DFT results

* Cu₃NbTe₂S₂ (Cmm2): r²SCAN with the gap of HSE06, with independent particles maximum principal index of refraction at λ = 1310 nm 3.05